r2SCAN+rVV10 gives AsBiIn₂ (space group P-4m2) a shear modulus of elasticity of 20.5 GPa, a modulus of elasticity of 53.8 GPa, a Poisson's ratio ν of 0.31, a mass density of 6.51 g/cm3, a bulk modulus B of 47.0 GPa and a Ranganathan–Ostoja-Starzewski anisotropy index of 0.57.

r2SCAN meta-GGA predicts that Nd3Tl (space group Pm-3m) has a shear modulus of elasticity of 24.8 GPa, a modulus of elasticity of 61.9 GPa, a Poisson's ratio ν of 0.25, a mass density of 8.53 g/cm3, a bulk modulus B of 41.0 GPa and a Ranganathan–Ostoja-Starzewski anisotropy index of 0.15.

r2SCAN meta-GGA gives As₂SeTe₂ (space group P2₁/c) a shear modulus of elasticity of 10 GPa and a modulus of elasticity of 25 GPa.

r2SCAN meta-GGA predicts that BaC₃Si (space group P6/mmm) has a shear modulus of elasticity of 55 GPa and a modulus of elasticity of 141 GPa.

r2SCAN+rVV10 gives Ba3Sn2P4 (space group P21/c) a shear modulus of elasticity of 25 GPa and a modulus of elasticity of 64 GPa.

r2SCAN+U predicts that Co₄O₈Si (space group F-43m) has a shear modulus of elasticity of 96 GPa and a modulus of elasticity of 246 GPa.

r2SCAN meta-GGA predicts that NiPd₂Sn₄ (space group R-3m) has a shear modulus of elasticity of 38 GPa and a modulus of elasticity of 102 GPa.

r2SCAN meta-GGA predicts that Rh₂ScSn (space group I4/mmm) has a shear modulus of elasticity of 79.6 GPa, a modulus of elasticity of 207 GPa, a Poisson's ratio ν of 0.30, a mass density of 9.37 g/cm3, a bulk modulus B of 172 GPa and a Ranganathan–Ostoja-Starzewski anisotropy index of 0.48.